First-principles data

## MnClF [Pmmn]
r2SCAN+rVV10 results
unit-cell volume (6 atoms): 111.4 Å³
volume per atom: 18.57 Å³

## WCoPt [Imm2]
optB88-vdW results
unit-cell volume (Z = 2): 83.59 Å³

## LiAgAl2S4 [I-4]
rSCAN results
unit-cell volume (16 atoms): 328.1 Å³
volume per atom: 20.51 Å³

## Zn5Ni24CrO30 [C2/m]
r2SCAN+U results
unit-cell volume: 1115 Å³
number of formula units Z: 2
volume per atom: 9.290 Å³

## Nb2O5 (diniobium pentoxide) [Pmmn]
SevenNet-0+D3(BJ) (machine-learned potential) results
unit-cell volume (14 atoms): 202.7 Å³

## LiNa7O4 [C2/m]
MACE-MPA-0 (machine-learned potential) results
unit-cell volume: 378.6 Å³
number of formula units Z: 2

## Hf4AuZn [Cmmm]
r²SCAN results
unit-cell volume: 239.5 Å³
number of formula units Z: 2

## MgPt7Si2 [I4/mmm]
r2SCAN+rVV10 results
unit-cell volume (Z = 2): 304.6 Å³